K2AgF4 (space group P21/c) / r2SCAN / energy above the ground-state hull 0.0 meV atom⁻¹ / cohesive energy 3.46 eV per atom / ρ 3.59 g/cm3
MgTiAl2 (space group P4/mmm, No. 123) / r2SCAN / Ti quadrupolar coupling magnitude 1.47 MHz / highest NQR transition frequency for Ti 0.315 MHz / EFG tensor eigenvalue V_zz for Al 1.85 ×10²¹ V/m² / asymmetry parameter of the electric field gradient at Al 0.63 / Al quadrupolar coupling magnitude 6.55 MHz / highest NQR transition frequency for Al 1.84 MHz
YFeF6 (space group C2/m), sheet, 1 layer / rVV10 / cleavage energy E_cl 0.35 J m⁻²
SrNiPdO4 (space group Imma, No. 74) / r²SCAN+U / energy above the ground-state hull 102 meV atom⁻¹ / ρ 5.78 g/cm3
K2YPuSe4 (space group P2/m, No. 10) / r²SCAN+rVV10 shifted to the HSE06 gap / principal refractive index at 589 nm (axis nearly normal to the ab plane) 2.23 / principal refractive index at 589 nm (4° from a) 2.52 / n_b(589 nm) 2.55
TlInSe, (100)-cut slab, about 11 Å thick (on the ordered crystal's own axes), with Cs for the outermost Tl / HSE06 / electron affinity (EA) 1.63 eV
LaY2Sb3 (space group Immm, No. 71) / r²SCAN+rVV10 / per-atom electron population of the occupied Sb(5p) states 3.9 / DOS-weighted average of E − E_F over occupied Sb 5p states -2.03 eV
SnSi2As4 (space group P-42m), 119Sn Mössbauer spectrum / r2SCAN / δ(Sn) relative to CaSnO3 or SnO2 1.92 mm/s / tin quadrupole splitting Δ 0.23 mm/s / EFG tensor eigenvalue V_zz for Sn -2.72 ×10²¹ V/m² / asymmetry parameter of the electric field gradient at Sn 0.00
Hf3Mn2Ga6 (space group Pmmn) / r2SCAN / formation energy from the elements -0.46 eV per atom
CaCuAs2 (space group Cmcm) / r2SCAN / Ca 3d projected DOS at the Fermi level (states/eV per Ca atom) 0.13 / Cu 3d projected DOS at the Fermi level (states/eV per Cu atom) 0.13 / As 4s projected DOS at the Fermi level (states/eV per As atom) 0.032 / As 4p projected DOS at the Fermi level (states/eV per As atom) 0.35
Cs2TlRuF6 (space group Fm-3m) / r2SCAN / unsigned on-site spin magnetic moment (Ru, w/ SOC) 0.64 Bohr magnetons / net spin moment with SOC 0.99 μB per formula unit
Sc6FeAs2 (space group P-62m) / r2SCAN / EFG tensor eigenvalue V_zz for Fe 1.68 ×10²¹ V/m² / asymmetry parameter of the electric field gradient at Fe 0.00 / EFG tensor eigenvalue V_zz for As 0.33 ×10²¹ V/m² / asymmetry parameter of the electric field gradient at As 0.00 / As quadrupolar coupling magnitude 2.45 MHz / highest NQR transition frequency for As 1.23 MHz